Simulation summary

Task: estimate the r2SCAN meta-GGA result for tetragonal La3Mg (I4/mmm).
Answer: unscreened plasma frequency 3.34 eV, root-mean-square Fermi velocity 3.56 ×10⁵ m/s, figure of merit ρ0λ 16.5 ×10⁻¹⁶ Ω m², smallest principal plasma frequency 3.03 eV, plasma frequency along the direction where it is highest 3.48 eV and ρλ along the most favorable axis 15.0 ×10⁻¹⁶ Ω m²

Task: estimate the r2SCAN meta-GGA result for tetragonal VFe6Rh (P4/mmm).
Answer: unscreened plasma frequency 4.68 eV, root-mean-square Fermi velocity 5.17 ×10⁵ m/s, figure of merit ρ0λ 12.4 ×10⁻¹⁶ Ω m², smallest principal plasma frequency 4.44 eV, plasma frequency along the direction where it is highest 4.79 eV and ρλ along the most favorable axis 11.9 ×10⁻¹⁶ Ω m²

Task: estimate the DD-r²SCANH with spin-orbit coupling result for Cs2HgSnTe4 (Fddd).
Answer: DD-r2SCANH minimum direct gap minus fundamental gap 0.00 eV

Q: What does r²SCAN+rVV10 give for P4/mbm Nb3B2(110) on P63/mmc Tl(10-11)?
A: The work of separation per unit area is 2.19 J/m², the shortest distance across the interface is 2.91 Å and the work function difference (film minus the substrate) is 1.22 eV.